crystal; space group; theory; remark; enthalpy of mixing ΔH_mix from the Imm2 end members Cd₂ZnS₂Te and Cd₂ZnSe₂Te [meV per atom]
Cd2ZnSeSTe; C2; B1WC; doubtful: it includes the strain energy of another functional's geometry; 0.134